With DFT-r2SCAN, we obtain for CsRbTc2O8 (space group R-3m) an electrons per atom (filled shells, Cs 5p) of 6.0, a band centre from the valence band top (filled shells, Cs 5p) of -5.15 eV, an electrons per atom (filled shells, Rb 4p) of 6.0, a band centre from the valence band top (filled shells, Rb 4p) of -7.47 eV, an electrons per atom (filled shells, Tc 4d) of 4.2 and a band centre from the valence band top (filled shells, Tc 4d) of -3.81 eV.
Calculations on PtAg2CuAl4 (space group P3m1) with DFT-r2SCAN (remark: without LO-TO splitting) yield a highest zone-center phonon frequency of 351 cm⁻¹.
Calculations on Sn2PbSi5 (space group P-42m) (-2.25% uniaxial strain along [001]) with r2SCAN+SOC yield a density of states within about 0.2 eV of the Fermi level of 0.012 states/eV per atom, an energy relative to the unstrained cell of 3.269 meV/atom and a uniaxial stress, positive in tension of -1.758 GPa.
Calculations on LaZnCu4 (space group F-43m) (on the lattice of LaAuCu4) with DFT-PBEsol yield a resistivity at 300 K of 32.7 μΩ cm.
Calculations on Pt7Pd (space group Fm-3m) (+0.75% biaxial strain in the (001) plane) with PET-MAD-S 1.6 (machine-learned potential) yield a volume of 15.4 Å³ per atom.
With PBE0, we obtain for the S–N complex (S_O–N_O) in monoclinic HfO2 (space group P21/c) (remark: N_O–S_O(+5) may not be converged; the host may rearrange around N_O(+3); a level of N_O–S_O may be missing) a binding energy (positive if they attract) (N_O(+3) + S_O(+2) → N_O–S_O(+5)) of 2.08 eV.
With DFT-r2SCAN, we obtain for Sr2Mg2Pd (space group C2/c) an interband ε2 (3 eV) of 4.9 and an interband ε2 (5 eV) of 2.1.
With DFT-r2SCAN, we obtain for Y2IrIn8 (space group P4/mmm) a formation energy of -0.50 eV per atom.